Simulation summary

Pd2Ca5Sb [I4/mcm] | r2SCAN meta-GGA | V/N 27.9 Å³ per atom